Simulation summary

Crystal; Symmetry; Case; lab value; Theory; Remark; Result
Cd4Te3Se; R3m; vacant cadmium site (Va_Cd), at (0, 0, 0.49), Wyckoff 3a; -; DFT-HSE06; -; E_c − ε(2+/0) 1.12 eV
Sc4S; R-3m; -; -; HISS; -; calculated energy band gap 0.00 eV
In3SnBr5; P212121; -; -; r2SCAN+rVV10; -; "first-order pressure coefficient of the electronic gap -161 meV/GPa; calculated band-gap deformation potential dE_g/d ln V 3.35 eV; calculated rate of change of the minimum vertical gap with the natural logarithm of volume 3.45 eV; bulk modulus (K) 20.9 GPa"
iridium oxide (110)/SrNiF6(11-20) stack; -; -; -; r2SCAN+rVV10; this method failed a lab check: work of separation; work of separation 0.88 J/m²
Li2NiAl8; P4/mmm; -; -; DFT-r2SCAN; -; ρλ along the worst axis 15.7 ×10⁻¹⁶ Ω m²
Zr2MoB2; P4/mbm; -; -; DFT-r2SCAN; -; avg. Im ε_inter for λ from 800 to 2500 nm 36
FeNi4Ru; P-1; Mössbauer hyperfine parameters of 99Ru; -; DFT-r2SCAN; -; "chemical isomer shift of Ru relative to ruthenium metal 0.06 mm/s; quadrupole coupling eQV_zz at the Ru site -0.33 mm/s; EFG V_zz (Ru) -4.29 ×10²¹ V/m²; (V_xx − V_yy)/V_zz at the Ru site 0.59"
gallium orthotantalate; Pna21; -; -; DFT-r2SCAN; -; m_e* 1.40 m0
Zr6PdGa; Pm-3; -; -; DFT-r2SCAN; -; "G-modulus 41.2 GPa; modulus of elasticity in tension 110 GPa; Poisson's ratio 0.33; mass density 7.31 g/cm^3; bulk modulus (K) 108 GPa; universal elastic anisotropy index 0.42"
Ca2Cu3AgGa4; P-4m2; -; -; DFT-r2SCAN; -; "average Bader volume of Ca 14.0 Å³; average Bader volume of Cu 18.0 Å³; average Bader volume of Ag 21.7 Å³; average Bader volume of Ga 19.2 Å³"
Li3Mn2Cl7; Cmc21; -; -; r2SCAN+U; -; "minimum lithium–chlorine bond distance d_min 2.42 Å; minimum manganese–chlorine bond distance d_min 2.50 Å"
AgZnGaTe3; Cm; (010)-oriented surface; -; r2SCAN+rVV10; -; VBM depth below vacuum 5.32 eV
Tc2GaAlGeSi; P4mm; (110) surface; -; DFT-r2SCAN; -; γ_surf 1.96 J/m²
Ag2RhF6; P42/mnm; -; -; DFT-r2SCAN; -; net spin moment 0.11 μB per atom
La6P5Te; C2/m; -; -; r2SCAN+rVV10; -; "minimum lanthanum–phosphorus bond distance d_min 2.92 Å; minimum lanthanum–tellurium bond distance d_min 3.19 Å"
C11H10AgN3O3; P2/c; -; -; r2SCAN+rVV10 shifted to the HSE06 gap; -; "static index of refraction (electronic only) 1.80; high-frequency dielectric constant ε_∞ 3.25; real refractive index (589 nm) 1.85; static electronic birefringence 0.127; birefringence value (Δn) at λ = 589 nm 0.145; Abbe coefficient 23"
RuWO5; I4mm; -; -; r2SCAN+SOC; -; calculated energy band gap 0.00 eV
La4PtO8; Cmmm; in the La4NiO8 lattice; -; DD-r2SCANH; -; calculated minimum direct energy gap 3.975 eV
Y2S3; Fddd; +2% biaxial strain in the (001) plane; unstrained Y2S3 (monoclinic, P21/m): band gap 2.58 eV; DFT (LDA); -; calculated energy band gap 1.57 eV
Ba2AgAu3; Fmmm; -; -; DFT-r2SCAN; -; "EFG V_zz (Ag) 11.4 ×10²¹ V/m²; (V_xx − V_yy)/V_zz at the Ag site 0.01"
CaPO3; P21/c; -; -; DFT-r2SCAN; -; "number of electrons in occupied 3p states per P atom 1.5; band center ε_3p − E_VBM of occupied P states -5.14 eV; number of electrons in occupied 2p states per O atom 5.1; band center ε_2p − E_VBM of occupied O states -2.75 eV"
Sr2CoPd2Si; C2/m; -; -; DFT-r2SCAN; -; calculated energy band gap 0.00 eV
HgZnTe2; P-4m2; -; -; Boltzmann equation in r2SCAN; -; "r2SCAN BTE coherent share of κ_lat at room temperature 3.80 %; r2SCAN Boltzmann-transport lattice thermal conductivity anisotropy (highest/lowest direction) at room temperature 1.54; lowest directional κ_L at room temperature (r2SCAN, phonon BTE) 1.20 W/mK; r2SCAN BTE mode-averaged phonon linewidth normalized by frequency at room temperature 3.67 %; isotropic average of the lattice thermal conductivity tensor at room temperature (Boltzmann transport, r2SCAN meta-GGA) 1.63 W/mK"
Ca2InMoO6; P21/c; -; -; r2SCAN+U; -; "C11 242 GPa; C12 121 GPa; C13 105 GPa; C22 274 GPa; C23 109 GPa; C33 259 GPa"
Co5Ge2; P63cm; -; -; DFT-r2SCAN; -; "magnetization 0.91 T; Fermi-level spin polarization -53 %"
C10H14B2Cl4N2O4Pt; P-1; -; -; DFT-HSE06; -; calculated energy band gap 3.56 eV
La2PtO2; I4/mmm; -; -; WC; -; m_e* 0.40 m0
NaCl-type rubidium iodide; -; structure relaxed with r2SCAN+rVV10; band gap 6.15 eV (NaCl structure); r2SCANh; -; calculated minimum direct energy gap 5.09 eV
ReSSe; F-43m; -; -; rev-vdW-DF2; -; atomic volume 19.0 Å³/atom
HgCrPuO6; P21/c; -; -; DFT-HSE06; -; calculated energy band gap 2.59 eV
half-Heusler ZrCoAs; -; biaxially strained by +1.2% in the (001) plane; -; DFT-HSE06; -; calculated energy band gap 1.81 eV
C19H16N2OS; P1; -; -; DFT-HSE06; -; "calculated minimum direct energy gap 2.91 eV; calculated E_g (with SOC) 2.82 eV"